First-principles data

PBE+D3(BJ) predicts that a sheet of SnSe2 (two layers, parallel, Se over Se) has a bilayer binding energy of 0.207 J/m².
PBE+D3(BJ) gives a two-dimensional (2D) nanosheet of HfSe<sub>2</sub> (two monolayers stacked with a 180° twist, selenium above deeper-lying selenium) a bilayer binding energy of 0.382 J/m².
PBE+D3(BJ) predicts that a two-dimensional (2D) nanosheet of WSSe (parallel-stacked bilayer with S in the hollow position) has a bilayer binding energy of 0.534 J/m².
PBE+D3(BJ) predicts that a two-dimensional (2D) nanosheet of InTe (two monolayers stacked with a 180° twist, tellurium above indium) has a bilayer binding energy of 0.300 J/m².
PET-OMAD-S+D3(BJ) (machine-learned potential) predicts that a two-dimensional (2D) nanosheet of SnS<sub>2</sub> (2L, θ = 0°, S aligned over a deeper S atom) has a bilayer binding energy of 0.467 J/m².
MACE-MPA-0+D3(BJ) (machine-learned potential) gives a sheet of InS (two layers, turned 180°, S over S) a bilayer binding energy of 0.192 J/m².
PET-OMAD-S+D3(BJ) (machine-learned potential) gives a sheet of PbI2 (two layers, turned 180°, I over I) a bilayer binding energy of 0.220 J/m².
RPBE+D3 predicts that a two-dimensional (2D) nanosheet of SnTe<sub>2</sub> (2L, θ = 0°, Te aligned over a deeper Te atom) has a bilayer binding energy of 0.283 J/m².